According to DFT (r2SCAN), rhombohedral Zn₉Mg₂Ba (R3̄m, #166) has an interband ε2 (3 eV) of 11 and an interband ε2 (5 eV) of 2.5.
At the DFT (r2SCAN) level, Ba2SrUO6 (P21/c) shows an energy above hull of 0.0 meV/atom, a cohesive energy of 6.18 eV/atom, a density of 6.63 g/cm³ and a formation energy with spin-orbit coupling of -3.373 eV/atom. Measurements on Ba2SrUO6 (perovskite type) find a formation enthalpy of -3257.3 kJ/mol (298.15 K, solution calorimetry).
According to hybrid DFT (HSE06), cubic CuLi₂Sb (F4̄3m, #216) has a volume of 15.8 Å³/atom.
According to r2SCAN+rVV10, monoclinic Hg₂AgTl₂Br₈ (C2/m, #12) has a field gradient Vzz (Tl) of -2.58 ×10²¹ V/m² and a field gradient's asymmetry (Tl) of 0.92.
At the r2SCAN+rVV10 level, orthorhombic ZnCa₂Sb₂ (Pnma, #62) shows a bulk over shear modulus of 1.46, a longitudinal sound speed of 3.99 km/s, a transverse sound speed of 2.39 km/s, a mean sound speed of 2.64 km/s, a Debye temperature of 260 K and a minimum lattice thermal conductivity of 0.53 W/(m K).
According to DFT (r2SCAN), tetragonal Ni₃CoSc₄ (P4/mmm, #123) has a shear modulus of 55.7 GPa, a Young's modulus of 143 GPa, a Poisson ratio of 0.29, a density of 5.52 g/cm³, a hydrostatic bulk modulus of 112 GPa and a universal anisotropy index of 0.03.
According to RPA+ on r2SCAN's orbitals, Tiᵢ migration in polar orthorhombic HfO₂ (+4 charge state) (remark: this method missed its lab check) has a migration barrier (along [0 0 1]) of 2.54 eV.
According to r2SCAN shifted to the HSE06 gap, trigonal RhPaSbH (P3m1, #156) has a calculated onset above band gap of 0.27 eV, an onset of direct absorption at 10 per μm of 0.90 eV, a direct absorption at 589 nm of 67 per μm and an efficiency of an ideal solar cell 0.5 μm thick by direct absorption of 13.6 %.
According to r2SCAN+rVV10, a film of AlGaN₂(110) [wurtzite (10-10)] on Ba₃P₄(010) has a work of separation of 1.13 J/m², a shortest distance across of 2.53 Å and an interface dipole of 2.05 eV.
According to DFT (r2SCAN), monoclinic Sn₅Mg₇ (C2/m, #12) has a mean Bader basin volume (Mg) of 8.5 Å³ and a mean Bader basin volume (Sn) of 50.3 Å³.
According to DFT (r2SCAN), triclinic Al₂CaSi₆O₁₆ (P1, #1) (remark: signs depend on the cell's orientation) has a piezoelectric stress coefficient (e21) of -0.18 C/m², a piezoelectric stress coefficient (e22) of -0.38 C/m², a piezoelectric stress coefficient (e23) of -0.25 C/m², a piezoelectric stress coefficient (e24) of 0.01 C/m², a piezoelectric stress coefficient (e25) of -0.01 C/m² and a piezoelectric stress coefficient (e26) of -0.05 C/m².
At the rVV10 level, monoclinic Pt₃TeS₂Se₃ (Cm, #8) (-1% uniaxial deformation along [010]) shows a lowest optical phonon at the zone centre (negative if imaginary) of 64.80 cm⁻¹.
At the DFT (r2SCAN) level, tetragonal NpAuN (P4/nmm, #129) shows a unscreened plasma energy of free electrons of 2.25 eV, a least unscreened plasma energy over polarisations of 0.84 eV, a lowest plasmon of 14.55 eV, a sunlight absorbed by an opaque piece of 53 %, a daylight through a 10 nm film of 33 % and a width of hyperbolic range of 0.00 eV.
According to r2SCAN+rVV10, a film of Bi₂Te₃(0001) on ZnGeN₂(010) has a work of separation of 0.42 J/m², a shortest distance across of 2.83 Å and an interface dipole of -0.71 eV.
At the G0W0@r2SCAN level, rock-salt VC (Fm3̄m, #225) shows a lifetime of electrons at 2 eV by G0W0 of 2.9 fs, an inelastic mean free path of electrons at 2 eV by G0W0 of 0.7 nm, an inelastic mean free path of electrons at 5 eV by G0W0 of 0.9 nm, a lifetime of holes at 2 eV by G0W0 of 6.3 fs and an inelastic mean free path of holes at 2 eV by G0W0 of 4.4 nm.
At the DFT-PBEsol level, rhombohedral ZnBe₃S₂Se₂ (R3m, #160) (-4.5% biaxial (0001) strain at constant perpendicular cell length) shows a calculated smallest direct gap of 2.273 eV.
At the BEEF-vdW level, hexagonal GaPtV (P6̄2m, #189) (remark: doubtful) shows an energy of formation of -0.37 eV/atom.
At the r2SCAN with HSE06 band edges level, H at an interstitial site in cubic TaCoSr₂O₆ (Fm3̄m, #225) shows a transition level above valence band (+1/0) of 2.98 eV and a transition level below conduction band (+1/0) of 1.00 eV.
According to DFT (r2SCAN), tetragonal IrFe₄ (I4/m, #87) has a sizes of spin moments (with spin-orbit coupling, Fe) of 2.93 μB, a sizes of spin moments (with spin-orbit coupling, Ir) of 0.75 μB and a net spin moment (with spin-orbit coupling) of 11.95 μB per formula unit.
At the HSE06+SOC level, monoclinic Sb₂S₃ (C2/m, #12) shows a undoped conductivity over relaxation time (900 K) of 0.00034 ×10¹⁸ per Ω m s.
At the DFT (r2SCAN) level, hexagonal Ag₃Ca₃Sb₂As (P6̄2m, #189) shows an electrons per atom (filled shells, Ag 4d) of 9.9, a band centre from the Fermi level (filled shells, Ag 4d) of -5.04 eV, an electrons per atom (filled shells, Sb 5s) of 1.7, a band centre from the Fermi level (filled shells, Sb 5s) of -9.75 eV, an electrons per atom (filled shells, Sb 5p) of 4.7 and a band centre from the Fermi level (filled shells, Sb 5p) of -2.62 eV.
At the AM05 level, ZrTiRu2N4 (Pmmm) (remark: doubtful: it includes the strain energy of another functional's geometry) shows an energy of formation of -0.78 eV/atom.
According to r2SCAN+rVV10, HgPo (Fm-3m) (remark: metallic, and in good metals electrons carry most of the heat) has a bulk over shear modulus of 3.23, a longitudinal sound speed of 2.59 km/s, a transverse sound speed of 1.21 km/s, a mean sound speed of 1.36 km/s, a Debye temperature of 131 K and a minimum lattice thermal conductivity of 0.29 W/(m K).
At the r2SCAN+rVV10 level, BaSrMgPd (R3m) shows an energy above hull of 77 meV/atom, a cohesive energy of 2.92 eV/atom and a density of 3.90 g/cm³.
At the r2SCAN with HSE06 band edges level, the Sr vacancy in monoclinic RhSr₂SbO₆ (P2₁/c, #14) (under the most favorable growth conditions for the defect) (remark: further charges may be stable) shows a formation energy with Fermi level at valence band top (charge -2) of 5.34 eV.
At the DFT (r2SCAN) level, CoNi2Cu2 (R-3m) (remark: the magnetic order is undecided) shows a largest atomic moment of 2.01 μB, a magnetisation of 0.70 T, a size of the spin polarisation at Fermi level of 62 % and a lead of parallel spins over the best other order of 0.0 meV per magnetic atom.
According to r2SCAN+U shifted to the HSE06 gap, h-InMnO₃ (P6₃cm, #185) has a refractive index at 589 nm (across c) of 2.26 and a refractive index at 589 nm (along c) of 2.31.
At the hybrid DFT (HSE06) level, Hf on Si's site in amorphous SiO2 (mean over sites) (remark: this method missed its lab check; a learned potential made the glass; HSE06 spreads holes too much in silica) shows a vertical level above valence band (charge +1 to 0) of 1.71 eV, a vertical level below conduction band (charge +1 to 0) of 5.78 eV, a vertical level above valence band (charge -1 to 0) of 5.60 eV and a vertical level below conduction band (charge -1 to 0) of 1.89 eV.
According to DFT (r2SCAN), SrHfCu10 (Pmmm) has an interband ε2 (3 eV) of 8.5 and an interband ε2 (5 eV) of 6.1.
According to DFT (r2SCAN), FeRhIrZn (F-43m) has a sizes of spin moments (with spin-orbit coupling, Fe) of 3.36 μB, a sizes of spin moments (with spin-orbit coupling, Rh) of 0.57 μB, a sizes of spin moments (with spin-orbit coupling, Ir) of 0.49 μB and a net spin moment (with spin-orbit coupling) of 4.27 μB per formula unit.
According to hybrid DFT (HSE06), orthorhombic LuSi (Cmcm, #63) (at the lattice parameters of ScSi) has a density of states within about 0.2 eV of the Fermi level of 0.338 states/eV per atom and a mean Fermi velocity of 6.431 10⁵ m/s.
According to DFT (r2SCAN), CsRb4F5 (C2/m) (remark: doubtful) has a hole mass (harmonic mean over directions) of 4.145 m_e.